DFT (r2SCAN) run on ZrRhSi (No. 62), spin-orbit: if heavy finished: logarithmic average phonon frequency ω_log in r2SCAN, including any spin-orbit correction = 18.8 meV, clean-limit λL (r2SCAN, SOC-corrected where applicable) = 81 nm, clean-limit coherence length (r2SCAN, with any SOC correction) = 100 nm, r2SCAN Fermi-surface spread of the superconducting gap Δk, including any spin-orbit correction = 39 %, electron–phonon coupling constant times mean square phonon energy = 302 meV²
r2SCAN+U run on Ba3CoSb2O9 (No. 164), 600 K finished: cubic-to-harmonic force ratio in percent at classical thermal displacements = 22, four-phonon share of heat-carrying phonon scattering in per cent = 12, percentage of κ_lat carried by phonon coherences = 23